First-principles data

hybrid DFT (HSE06) run on 4H-SiC (space group P6_3mc), As–C defect pair (As_Si–C_i) (remark: another spin is within 0.1 eV) finished: magnetic moment (q = +1) = 2 μB
hybrid DFT (HSE06) run on alpha-quartz SiO2 (space group P3_221), Ga–Hf defect pair (Ga_Si–Hf_Si) (remark: Ga_Si–Hf_Si(-1) is lower with its parts further apart) finished: magnetic moment (q = -1) = 0 μB
hybrid DFT (HSE06) run on monoclinic HfO2 (space group P2_1/c), Al–Sr defect pair (Al_Hf–Sr_Hf) (remark: the host may rearrange around Al_Hf–Sr_Hf(0)) finished: magnetic moment (q = 0) = 1 μB
hybrid DFT (HSE06) run on Ge-I, Si–F defect pair (Si_Ge–F_i) finished: magnetic moment (q = +1) = 0 μB, magnetic moment (q = -1) = 0 μB
hybrid DFT (HSE06) run on CuAu-I ordered InGaAs2 (space group P-4m2), Be on Ga's site next to a vacancy of As, an ordered alloy finished: magnetic moment (q = +2) = 0 μB, magnetic moment (q = 0) = 0 μB
hybrid DFT (HSE06) run on zinc-blende SiGe, As–As defect pair (As_Si–As_Si), ordered alloy structure (remark: As_Si–As_Si can rearrange into a lower defect) finished: magnetic moment (q = +1) = 1 μB
hybrid DFT (HSE06) run on zinc-blende ZnSe (space group F-43m), Li–Li defect pair (Li_Zn–Li_Zn) finished: magnetic moment (q = 0) = 0 μB, magnetic moment (q = -2) = 0 μB
hybrid DFT (HSE06) run on ZrSiO4 (space group I4_1/amd), Al–N defect pair (Al_Si–N_O) (remark: the host may rearrange around Al_Si–N_O(+2)) finished: magnetic moment (q = +2) = 2 μB